Na2PdSe2 in Cmc21 by PET-OMat-S (machine-learned potential) => cell volume V 465.3 Å³, number of atoms in the cell 20
hexagonal Ti3HgN2 in P63/mmc by r2SCAN => cell volume V (Z = 2) 151.3 Å³
cubic GaNiMo6 in Pm-3 by r2SCAN+rVV10 => cell volume V 117.4 Å³, number of atoms in the cell 8
trigonal HfV2CN2 in P3m1 by vdW-DF-cx => cell volume V (6 atoms) 58.72 Å³, volume per atom 9.786 Å³
tetragonal Os2LaGeSi in I4mm by r2SCAN+rVV10 => cell volume V (10 atoms) 181.9 Å³
rhombohedral InYS2 in R3m by vdW-DF3-opt2 => cell volume V (hexagonal axes, 12 atoms) 305.1 Å³, volume per atom 25.42 Å³
hexagonal Ag3Ge2 in P-6m2 by r2SCAN => cell volume V (5 atoms) 89.50 Å³
hexagonal Ti5WC6 in P-6m2 by PBEsol => cell volume V 125.4 Å³, number of atoms in the cell 12